{"formula": "amorphous 65B2O3–35Al2O3 (mol%)", "xc": "r2SCAN+rVV10", "remark": "a learned potential made the glass", "density [g/cm³]": 2.22}
{"formula": "Ba3Sc(CO3)F7", "sg": "Cmcm", "xc": "DFT-r2SCAN", "electron effective mass [m_e]": 39.00}
{"formula": "CuAu-ordered CuInS2", "sg": "P-4m2", "xc": "DFT-r2SCAN", "energy above hull [meV/atom]": 0.0, "cohesive energy [eV/atom]": 3.69, "density [g/cm³]": 4.74, "measured": "CuInS2 (tetragonal, I-42d): density = 4.73 g/cm³"}
{"formula": "cubic Re3Fe2", "sg": "No. 213", "xc": "DFT-r2SCAN", "formation energy [eV/atom]": 0.10}
{"formula": "trigonal Ag2CuIn", "sg": "No. 156", "xc": "PET-MAD-S 1.6 (machine-learned potential)", "remark": "without LO-TO splitting", "highest zone-center phonon [cm-1]": 203}
{"formula": "tetragonal ZnCo3Fe8O16", "sg": "No. 115", "xc": "DFT-HSE06", "sizes of the largest moments within atomic spheres (Fe) [μB]": 4.05, "sizes of the largest moments within atomic spheres (Co) [μB]": 2.46, "sizes of the largest moments within atomic spheres (O) [μB]": 0.30}
{"formula": "orthorhombic Tl2Ag2SnTe4", "sg": "No. 42", "xc": "DFT-HSE06", "computed least direct gap [eV]": 1.10, "computed band gap with spin-orbit coupling [eV]": 0.76, "computed least direct gap with spin-orbit coupling [eV]": 0.86}
{"formula": "monoclinic Ca2HfTiO6", "sg": "No. 14", "case": "300 K", "xc": "DFT-r2SCAN", "frequency below which heat is carried in 100 nm grains (50%) [cm-1]": 87, "frequency below which heat is carried in 100 nm grains (90%) [cm-1]": 287}
{"formula": "monoclinic Sc2MnFeSi2C", "sg": "No. 8", "xc": "DFT-r2SCAN", "electrons per atom (filled shells, Sc 3d)": 1.9, "band centre from the Fermi level (filled shells, Sc 3d) [eV]": -2.42, "electrons per atom (filled shells, Mn 3d)": 5.9, "band centre from the Fermi level (filled shells, Mn 3d) [eV]": -2.45, "electrons per atom (filled shells, Fe 3d)": 6.8, "band centre from the Fermi level (filled shells, Fe 3d) [eV]": -2.64}
{"formula": "monoclinic Ca2LaCu4Ga2", "sg": "No. 12", "xc": "DFT-r2SCAN", "permittivity at 633 nm (ε1)": -9.5, "permittivity at 633 nm (ε2)": 13}
{"formula": "cubic Ti2FeNi", "sg": "No. 225", "xc": "DFT-r2SCAN", "colour CIELAB (L*)": 77, "colour CIELAB (a*)": 0.00, "colour CIELAB (b*)": 1, "colour CIELAB (C*)": 1}
{"formula": "SrYPtGa", "sg": "Amm2", "xc": "DFT-PBEsol", "bulk modulus [GPa]": 54}
{"formula": "amorphous 56SnO2–29.7ZnO–10.3Al2O3–4In2O3 (mol%)", "xc": "r2SCAN+rVV10", "remark": "a learned potential made the glass", "mean Born charge (Al) [e]": 2.92, "mean Born charge (In) [e]": 3.28, "mean Born charge (O) [e]": -2.05, "mean Born charge (Sn) [e]": 4.02, "mean Born charge (Zn) [e]": 2.20}
{"formula": "gallium arsenide/In0.5Al0.25Ga0.25P on a (001) GaAs substrate", "xc": "HSE06 + spin-orbit coupling", "hole barrier from the first layer into the second [eV]": 0.596, "computed first layer's gap [eV]": 1.30}
{"formula": "rhombohedral Ba2LaRuO6", "sg": "No. 148", "case": "uniaxial strain ∥ [11-20]: -1%", "xc": "PET-OMat-S (machine-learned potential)", "remark": "not the ground state", "lowest optical phonon at the zone centre (negative if imaginary) [cm⁻¹]": 42.38}
{"formula": "orthorhombic La2AlSe", "sg": "No. 63", "xc": "r2SCAN+rVV10", "resistivity times mean free path along worst axis [×10⁻¹⁶ Ω m²]": 46.4}